Computed values

Na₃SiSe₄ (P2₁/c, no. 14), Sb(Se) defect, reduced coordinates (0.48, 0.15, 0.22), position 4e by r2SCAN+rVV10 with HSE06 band edges -> zero phonon line (hole capture at charge -1) 1.65 eV, relaxation energy (hole capture at charge -1) 0.49 eV, mean phonon energy (hole capture at charge -1) 28 meV, lower bound on the Huang Rhys factor (hole capture at charge -1) 17.6, classical barrier to nonradiative capture (hole capture at charge -1) 0.69 eV, emission peak if radiative (hole capture at charge -1) 1.16 eV
Co₂V₂O₅(SeO₃)₂ (P2₁/m, no. 11), (102) face, top layer O, then O, 3 O, O₄Se, Co₂V₂O₂ and Se by r2SCAN+U -> moment within spheres of topmost atoms (Co) 2.54 μB
ordered Ba₀.₅Sr₁.₅Ge (Pmc2₁, no. 26), electron transport by HSE06 + spin-orbit coupling -> highest power factor over relaxation time (with a coefficient of at least 100 microvolt per K, 300 K) 2.2 ×10¹⁰ W/(m K² s), highest power factor over relaxation time (with a coefficient of at least 100 microvolt per K, 600 K) 6.0 ×10¹⁰ W/(m K² s), highest power factor over relaxation time (with a coefficient of at least 100 microvolt per K, 900 K) 21 ×10¹⁰ W/(m K² s)
RhCuGa₂ (I4̄m2, no. 119), fixed CoCuGa₂ cell by PBEsol -> density of states within about 0.2 eV of the Fermi level 0.226 states/eV per atom, mean Fermi velocity 8.282 10⁵ m/s
CaZnPb (P63mc) by HSE06 -> theoretical band gap 0.00 eV
ordered Pd₇Sb₀.₅As₀.₅ (Amm2, no. 38) by r2SCAN -> volume 15.3 Å³/atom
C₁₂H₈CuIN₄ (P1̄, no. 2) by r2SCAN+rVV10 -> formation energy 0.08 eV/atom
Na₂NiH₅ (P4/mmm, no. 123) by r2SCAN -> absorption of a small sphere in water (400 to 700 nm) 39 μm²/μm³, absorption of a small sphere in water (700 to 1350 nm) 1.5 μm²/μm³
AgIrS₂ (P2₁/m, no. 11), mobile holes (h⁺) by r2SCAN + spin-orbit coupling (remark: The undoped crystal's own electrons and holes change the coefficient by 10 μV/K or more up to 10¹⁸ per cm³ at 900 K, and the second set's often at heavier doping and lower temperature too. Those values hang on the gap, and on giving electrons and holes the same relaxation time. r2SCAN usually makes a gap too narrow. HSE06 gives these bands a gap of 1.82 eV) -> Seebeck coefficient at 300 K (doping 1e+18 per cm³) 638 μV/K, Seebeck coefficient at 300 K (doping 1e+19 per cm³) 440 μV/K, Seebeck coefficient at 300 K (doping 1e+20 per cm³) 244 μV/K, Seebeck coefficient at 300 K (doping 1e+21 per cm³) 68 μV/K
BiOF (Pnma, no. 62), at T = 300 K by r2SCAN+rVV10 -> median speed (heat carriers along the worst direction) 1.3 km/s, median lifetime (heat carriers along the worst direction) 3.2 ps
Ac₂GeCl₂ (P3̄m1, no. 164), at T = 600 K by r2SCAN+rVV10 -> lattice thermal conductivity (a) 1.5 W/(m K), lattice thermal conductivity (b) 1.5 W/(m K), lattice thermal conductivity (c) 0.97 W/(m K)
Ga₂AlP₂As (Imm2, no. 44), +2% (010) biaxial strain by HSE06 -> theoretical band gap 2.12 eV
Ta₈Mo (I4/mmm, no. 139), (101) face, 12.3 Å thick film by SG4 -> theoretical band gap 0.00 eV
Zn₅Ir₆Al (Immm, no. 71), uniaxial [100] strain of +1% by r2SCAN -> density of states within about 0.4 eV of the Fermi level 0.659 states/eV per atom, energy relative to the unstrained cell 1.171 meV/atom, uniaxial stress, positive in tension 2.813 GPa
RbIBr2 (R-3m) by PBEsol -> lowest optical phonon at the zone centre (negative if imaginary) 45.16 cm⁻¹, mean electronic relative permittivity 2.840, long-wavelength refractive index (mean over directions) 1.685, birefringence (extraordinary less ordinary index) 0.595
rhombohedral MoS₂, uniaxial [112̄0] strain of +1.5% by LDA -> theoretical smallest direct gap 1.765 eV
Ag₂SnGeBr₆ (R3, no. 146) by PET-MAD-S 1.6+D3(BJ) (machine-learned potential) -> lowest optical phonon at the zone centre (negative if imaginary) 21.23 cm⁻¹
K2CO3 (P63/mcm) by HSE06+BSE -> binding energy of the lowest direct exciton 2.558 eV, refractive index at 589 nm with excitons 1.626; vs lab value: K2CO3 (monoclinic): refractive index 1.426 (at 589 nm, lower of two listed indices)
rhombohedral GeSb₂Te₄(0001) with a cubic Cs₂PbCl₆(111) overlayer by r2SCAN+rVV10 with HSE06 band edges -> valence offset (film less substrate) -2.41 eV, conduction offset (film less substrate) -0.219 eV
Ba₃Ge₄Si₂ (C2/m, no. 12) by r2SCAN -> bulk modulus 44 GPa
CrFeP (P6̄2m, no. 189) by HSE06 -> theoretical band gap 0.00 eV
CrB-type ZrAl (Cmcm, no. 63) by r2SCAN -> states at the Fermi level per eV per atom of its element (Zr 4d) 0.93, states at the Fermi level per eV per atom of its element (Al 3p) 0.17
Sc₂(SO₄)₃ (R3̄c, no. 167), neutral V(S) defect, S-rich by r2SCAN -> change of net moment 0.0 μB
Y3NTe3 (P21/c) by r2SCAN+rVV10 -> elastic constant (C11) 94.0 GPa, elastic constant (C12) 28.8 GPa, elastic constant (C13) 48.6 GPa, elastic constant (C22) 88.7 GPa, elastic constant (C23) 40.8 GPa, elastic constant (C33) 77.9 GPa